Computed values

Ta6Mo2Os [#12] by DFT-r2SCAN -> colour CIELAB (L*) 79, colour CIELAB (a*) 1, colour CIELAB (b*) 0.00, colour CIELAB (C*) 1
Zr4Ag3Pd5Sn4 [#215] by DFT-r2SCAN -> volume 18.5 Å³ per atom
ScPd4Au [Cmmm] by DFT-r2SCAN -> reflectance (450 nm) 57 %, reflectance (550 nm) 57 %, reflectance (633 nm) 54 %, reflectance (650 nm) 53 %
Ta4NiP(100) surface [#124], Ta-terminated, with Ta and Ni beneath by DFT-r2SCAN -> work function 3.83 eV